* GeSi3 (P3m1, no. 156): GFN1-xTB (tight binding) lowest zone-center optical phonon frequency (negative if imaginary) 44.47 cm^-1
* zircon-type ScVO4 (I41/amd), at 8 GPa: optB88-vdW lowest zone-center optical phonon frequency (negative if imaginary) -44.60 cm^-1
* Zn3Cd3Se2Te4 (P3m1, no. 156): DFT-PBEsol lowest zone-center optical phonon frequency (negative if imaginary) 20.19 cm^-1
* TiMo5Al2C4 (P3m1, no. 156): DFT-PBEsol lowest zone-center optical phonon frequency (negative if imaginary) 58.36 cm^-1